Computed values

[PET-OMat-S (machine-learned potential)] rhombohedral Fe₂Pd₂Al (R-3m, no. 166): unit cell volume (hexagonal axes, Z = 3) = 205.2 Å³
[LDA] cubic Ba₂ZrTaO₆ (Fm-3m, no. 225): volume of the unit cell = 548.3 Å³, number of formula units Z = 4, volume per atom = 13.71 Å³
[PBEsol] orthorhombic In₂PSb (Pmc2₁, no. 26): volume of the conventional unit cell (8 atoms) = 237.8 Å³
[PET-OMat-S (machine-learned potential)] rhombohedral ZrTiNi₂Ge₂ (R3m, no. 160): unit cell volume (hexagonal axes) = 289.1 Å³, number of atoms in the cell = 18
[r2SCAN] tetragonal HfIr₂Be₂ (I4/mmm, no. 139): conventional cell volume (Z = 2) = 135.0 Å³
[PBE+U] cubic TlFeSiO₄ (P2₁3, no. 198): volume of the unit cell (Z = 4) = 509.0 Å³
[PBEsol] trigonal SrTiP₂O₈ (P-3m1, no. 164): cell volume (12 atoms) = 156.2 Å³
[LDA] SrCd4Ge3 (P4/mmm): unit-cell volume (8 atoms) = 178.8 Å³, volume per atom = 22.35 Å³
[PET-MAD-S 1.6 (machine-learned potential)] L12 AuAg₃: cell volume = 70.32 Å³, number of atoms in the cell = 4, volume per atom = 17.58 Å³
[MACE-MPA-0 (machine-learned potential)] Sc4Sb3Se (Cmmm): unit cell volume = 390.3 Å³, number of formula units Z = 2
[r2SCAN] tetragonal NiFeN (P4/mmm, no. 123): unit cell volume (Z = 1) = 29.22 Å³
[MACE-MPA-0 (machine-learned potential)] rhombohedral Sr₂AuAs (R-3m, no. 166): unit cell volume (hexagonal axes, 12 atoms) = 393.3 Å³